Computed values

Formula & Symmetry & experimental value & Theory & Result \\
\hline
B3 aluminium phosphide & - & thermal conductivity = 0.9 W/(cm K), or 90 W/(m K) (300 K) & PET-OMat-S (machine-learned potential) & mean lattice thermal conductivity at 300 K 92.08 W/(m K); mean lattice thermal conductivity at 300 K with a single isotope of each element 92.08 W/(m K) \\
delafossite CuAlO2 & R-3m & thermal conductivity = 3.5 W/(m K) (delafossite, 298 K, bulk material) & PET-OMat-S+D3(BJ) (machine-learned potential) & mean lattice thermal conductivity at 300 K 56.48 W/(m K); lattice thermal conductivity across the c axis at 300 K 51.14 W/(m K); lattice thermal conductivity along the c axis at 300 K 67.16 W/(m K); mean lattice thermal conductivity at 300 K with a single isotope of each element 57.22 W/(m K) \\
zinc blende indium(III) phosphide & - & thermal conductivity = 70 W/(m K) (cubic) & DFT (PBEsol) & mean lattice thermal conductivity at 300 K 64.30 W/(m K); mean lattice thermal conductivity at 300 K with a single isotope of each element 64.98 W/(m K) \\
BeTe & F-43m & - & DFT (PBEsol) & mean lattice thermal conductivity at 300 K 86.00 W/(m K); mean lattice thermal conductivity at 300 K with a single isotope of each element 177.7 W/(m K) \\